First-principles data

At the PBEsol level, zinc blende magnesium selenide (F4̄3m) shows a calculated smallest direct gap of 2.524 eV. Measurements on it find a band gap of 4.05 eV (zinc blende, 300 K).
At the r2SCAN+rVV10 level, Sn₅Se₄ (P2₁/c) shows an energy above hull of 97 meV/atom, a cohesive energy of 3.45 eV/atom, a density of 5.82 g/cm³ and a formation energy with spin-orbit coupling of -0.321 eV/atom.
According to r2SCAN+rVV10, a-Se-S-Ge (30 at.% S and 13 at.% Ge, balance Se) (remark: a learned potential made the glass) has a harmonic heat capacity (500 K) of 0.378 J/(g K) and a harmonic heat capacity (600 K) of 0.381 J/(g K).
At the r2SCAN level, Sc2FeCo3 (R-3m) shows a net magnetic moment of 0.84 μB/atom.
At the r2SCAN+D4 level, CeWO₄Cl (Pc) shows a net magnetic moment of 0.07 μB/atom.
According to r2SCAN+rVV10, La₄PtPS₂ (P2/m) has a wavelength (dip in reflectance) of 600 nm and a reflectance (dip in reflectance) of 17 %.
According to SOGGA, Rh₄Cu (I4/m) has a density of states within about 0.4 eV of the Fermi level of 1.244 states/eV per atom.
According to r2SCAN, Zr₂Cu₃Zn (P6₃/mmc) has a nearest neighbours (Cu–Cu) of 2.53 Å, a nearest neighbours (Cu–Zn) of 2.53 Å and a nearest neighbours (Zr–Cu) of 2.89 Å.
At the MACE-MPA-0 (machine-learned potential) level, TaIrCo₄ (F4̄3m) shows a lowest optical phonon at the zone centre (negative if imaginary) of 74.33 cm⁻¹.
According to HSE06, AgRhF₆ (P1̄) has a calculated band gap of 1.54 eV.
According to HSE06 with spin–orbit coupling, electrons in Sr2TeF2 (I4/mmm) has a Seebeck coefficient at 600 K (doping 1e+18 per cm³) of -669 μV/K, a Seebeck coefficient at 600 K (doping 1e+19 per cm³) of -471 μV/K, a Seebeck coefficient at 600 K (doping 1e+20 per cm³) of -274 μV/K and a Seebeck coefficient at 600 K (doping 1e+21 per cm³) of -91 μV/K.
According to r2SCAN, Nb2PtSn (P4/mmm) has a unscreened plasma energy of free electrons of 5.03 eV, a least unscreened plasma energy over polarisations of 3.58 eV, a lowest plasmon of 20.43 eV, a plasmonic quality −ε1/ε2 at 633 nm of 0.22, a sunlight absorbed by an opaque piece of 38 % and a daylight through a 10 nm film of 27 %.
At the vdW-DF-cx level, Ni3Se4 (R-3m) (remark: doubtful: it includes the strain energy of another functional's geometry) shows a formation energy of -0.17 eV/atom.
According to r2SCAN with spin–orbit coupling, Cs₂RbRh₃F₁₂ (R3̄m) has a valence spin splitting of 0.00 meV, a valence spin splitting coefficient α of 0.00 eV Å, a conduction spin splitting of 0.00 meV and a conduction spin splitting coefficient α of 0.00 eV Å.
At the r2SCAN level, a (202̄1) slab of Sc₂In₃Al₃S₁₂ (P312) shows a surface energy of 0.35 J/m2.
According to HSE06, Cu₂Al₂TeS₃ (C2) has a calculated least direct gap of 2.38 eV.
According to r2SCAN+rVV10 with HSE06 band edges, the MgAl₂C₂(101̄1)/SiGe(110) heterojunction has a valence offset (film less substrate) of -0.36 eV and a conduction offset (film less substrate) of 1.16 eV.
At the r2SCAN+rVV10 level, Sn3Bi2Sb6 (R-3m) shows a nearest neighbours (Sb–Sb) of 2.95 Å, a nearest neighbours (Sn–Sb) of 2.97 Å and a nearest neighbours (Bi–Bi) of 3.05 Å.
According to r2SCAN, Mg₂Zn₃CdS₂Se₄ (P1) ((100) plane strained biaxially by -4.5%, remaining dimensions unchanged) has a lowest optical phonon at the zone centre (negative if imaginary) of 41.61 cm⁻¹.
At the r2SCAN+D4 level, a (110) slab of YbAu₂ (I4/mmm) (5.2 Å slab) (remark: 4f levels left out) shows a calculated band gap of 0.00 eV.
At the r2SCAN+U level, LiCrTiO₄ (lithium chromium titanate) (P4₃22) shows a net magnetic moment of 0.00 μB/atom.
At the r2SCAN level, BiVSe₂ (C2) shows a shear modulus of 19.4 GPa, a Young's modulus of 52.8 GPa, a Poisson ratio of 0.36, a density of 7.03 g/cm³, a hydrostatic bulk modulus of 61.2 GPa and a universal anisotropy index of 4.9.
At the r2SCAN level, Y₄Rh₃Zn (P4/mmm) shows a permittivity at 633 nm (ε1) of -2.6 and a permittivity at 633 nm (ε2) of 8.5.
At the r2SCAN level, La₇Sn₃C₂ (Cmmm) shows a field gradient Vzz (C) of -0.44 ×10²¹ V/m² and a field gradient's asymmetry (C) of 0.05.